Simulation summary

When BaFe₂Se₃ in Pnma is calculated with vdW-DF2 (remark: in its own antiferromagnetic order), the net spin moment is 0.00 Bohr magnetons per atom. We ran hybrid DFT (HSE06) on ZnAlPSe in R3m and found that its net spin moment is 0.00 Bohr magnetons per atom. We ran revTPSS on NaCl-type chromium monocarbide (+1.6% equibiaxial strain in (110)) and found that its net spin moment is 0.85 Bohr magnetons per atom. When SrVFeP₂ in I-4m2 is calculated with DFT-LDA, the net spin moment is 0.19 Bohr magnetons per atom. When Li₃BO in P-3m1 is calculated with DFT (r2SCAN), the net spin moment is 0.00 Bohr magnetons per atom. When Ce2Br3Cl2 in C2/m is calculated with r²SCAN+U, the net spin moment is 0.00 Bohr magnetons per atom. We ran OFR2 on Nb₂MnAu₉ in P4/mmm (remark: doubtful: the run may have ended in a false, metastable or unconverged electronic or spin state) and found that its net spin moment is 0.38 Bohr magnetons per atom. When Sr₂ScSnO₆ in Fm-3m is calculated with DFT (r2SCAN), the net spin moment is 0.10 Bohr magnetons per atom. We ran DFT (PBEsol) on GdIr2Ga2 in I4/mmm and found that its net spin moment is 1.42 Bohr magnetons per atom. We ran DFT (r2SCAN) on GdPb3 in Pm-3m and found that its net spin moment is 0.00 Bohr magnetons per atom. When Ag₂FeAlO₄ in P-3m1 is calculated with r²SCAN+U, the net spin moment is 0.00 Bohr magnetons per atom. When a CoPt₃Ni₃(11-20) slab in R3m (4.0 Å thin film) is calculated with DFT (r2SCAN), the net spin moment is 0.90 Bohr magnetons per atom. We ran GAM on Ba₂NiSeO₆ in Fm-3m (remark: not the ground state) and found that its net spin moment is 0.20 Bohr magnetons per atom. When Ca8Ni3Au5 in Cmm2 is calculated with DFT (r2SCAN), the net spin moment is 0.00 Bohr magnetons per atom. We ran DFT (r2SCAN) on V₁₂ZnSn₃ in Pmmm and found that its net spin moment is 0.00 Bohr magnetons per atom. We ran r²SCAN+U+rVV10 on LiCuMnCl₄ in Imma and found that its net spin moment is 0.00 Bohr magnetons per atom.